Computed values

I3 Lu3 S1 Se2 [Pmmn] by PBE → mean atomic volume 38.9 A^3/atom
Ag1 Au2 Sn1 [P-6m2] by r²SCAN → mean atomic volume 21.7 A^3/atom